{"compound": "magnesium tungstate", "space_group": "C2/m, no. 12", "system": "temperature: 300", "method": "DFT-HSE06", "maximum directional lattice thermal conductivity κ_lat at T = 300 K with the HSE06 hybrid functional [W/m-K]": 2.02, "HSE06-BTE average κ_lat at 300 K with no isotope scattering [W/m-K]": 1.80, "relative weight of the four-phonon channel in the scattering of phonons that carry heat, from HSE06-based Boltzmann transport at 300 K [%]": 24.0, "thermal-conductivity-weighted median phonon mean free path at 300 K from HSE06 BTE calculations [nm]": 18.4, "300 K lattice thermal conductivity (LTC) along a from the Peierls–Boltzmann equation using HSE06 [W/m-K]": 1.76, "κ_ph,b (300 K, HSE06 BTE) [W/m-K]": 1.62}